First-principles data

[DFT (PBEsol)] Sr2AgAuO4 (C2/m), +0.5% (100) biaxial strain (remark: without LO-TO splitting): top optical phonon = 555 cm⁻¹
[r²SCAN+rVV10 with HSE06 band edges] Cs1 S4 Si1 Sm1 (No. 19), cobalt dopant on a samarium site (remark: 4f levels left out): transition level above valence band (+2/0) = 0.73 eV, transition level below conduction band (+2/0) = 3.08 eV, transition level above valence band (0/-1) = 1.57 eV, transition level below conduction band (0/-1) = 2.25 eV, transition level above valence band (-1/-2) = 3.17 eV, transition level below conduction band (-1/-2) = 0.65 eV
[AMSET without the carriers' screening of phonons (r²SCAN's bands fitted to HSE06's, with spin-orbit coupling)] Mg3Te2Se (Cc): mobility of holes at 600 K by AMSET = 4 cm²/(V s), peak power factor with holes at 600 K by AMSET = 4.8 μW/(cm K²), Seebeck coefficient with 10¹⁹ holes per cm³ at 600 K by AMSET = 460 μV/K, peak figure of merit with holes at 600 K for an assumed lattice = 0.25, mobility of holes at 600 K by AMSET along the second-best axis = 3 cm²/(V s), rate at which polar phonons scatter holes in the pure crystal at 600 K = 247.5 per ps
[DFT (r2SCAN)] Ba2YPaO6 (C2/m): energy of formation = -3.6 eV per atom
[DFT (r2SCAN)] Li3Mg5GeSb3 (R3m): volume = 24 Å³ per atom
[DFT (r2SCAN)] amorphous Fe55Y20Si12B13 (at.%) (remark: a learned potential made the glass): harmonic heat capacity (100 K) = 0.240 J/(g K), harmonic heat capacity (150 K) = 0.323 J/(g K), harmonic heat capacity (200 K) = 0.371 J/(g K), harmonic heat capacity (250 K) = 0.399 J/(g K), harmonic heat capacity (300 K) = 0.418 J/(g K), harmonic heat capacity (400 K) = 0.439 J/(g K)
[DFT (r2SCAN)] CaPdIn4 (Cmcm): energy of formation = -0.5 eV per atom
[HSE06+D3] B2TeSeS2 (P-1): hole mass (harmonic mean over directions) = 0.778 m_e
[DFT (r2SCAN)] RbLa20Ag3S32(100) slab (I-4): surface energy = 0.9 J/m²
[DFT (r2SCAN)] RhPdAgSn (F-43m): nearest neighbours (Pd–Ag) = 2.76 Å, nearest neighbours (Rh–Ag) = 2.76 Å, nearest neighbours (Rh–Sn) = 2.76 Å
[DFT (r2SCAN)] LaCoAl6 (P4/mmm): density = 4.033 g/cm³, mean distance to the nearest neighbour = 2.574 Å, lattice constant a = 4.205 Å, lattice constant c = 8.377 Å, mean distance from the Al site to its 5 nearest neighbours = 2.593 Å
[DFT (PBEsol)] AgAlO2 (P63/mmc), +0.75% biaxial strain in the (11-20) plane: lowest optical phonon at the zone centre (negative if imaginary) = 55.61 cm⁻¹, mean electronic relative permittivity = 6.038, long-wavelength refractive index (mean over directions) = 2.457
[DFT (r2SCAN)] NiTi2S4 (C2/m): states at the Fermi level = 0.32 per eV per atom
[DFT (r2SCAN)] magnesium ditantalate (MgTa2O6) (P42/mnm): thermal pressure at 300 K (a) = 3.5 MPa/K, thermal pressure at 300 K (b) = 3.5 MPa/K, thermal pressure at 300 K (c) = 5.1 MPa/K
[hybrid DFT (HSE06)] Co3Ni2Ag (P-6m2), (11-20) surface, 7.6 Å film (remark: doubtful: it includes the strain energy of another functional's geometry): surface energy = 1.1 J/m²
[HSE06 + SOC] InAs0.0625P0.9375/AlAs0.5Sb0.5 on InP(001): electron barrier from the first layer into the second = 0.648 eV, hole barrier from the first layer into the second = -0.391 eV, calculated first layer's gap = 1.309 eV, calculated second layer's gap = 1.566 eV